We ran GGA-PBE on a surface of HO–Si–CH2–Si(O)–CH3 dimers subjected to a strain of +1.5% and found that its combined strain and steric hindrance energy is 0.95 eV per dimer and its ionization potential (IP) is 4.35 eV.

We ran GGA-PBE on the H2N–Si–NH–Si–Br surface dimer and found that its combined strain and steric hindrance energy is 0.39 eV per dimer and its ionization potential (IP) is 4.70 eV.

When the Si–NH–Si dimer capped with H3CO on the left and H on the right and strained by +2% is calculated with GGA-PBE, the combined strain and steric hindrance energy is 0.02 eV per dimer and the ionization potential (IP) is 3.52 eV.

We ran GGA-PBE on the Si–CH2–Si dimer with H2N on the left and NH2 on the right at −1% applied strain and found that its combined strain and steric hindrance energy is 0.68 eV per dimer and its ionization potential (IP) is 3.24 eV.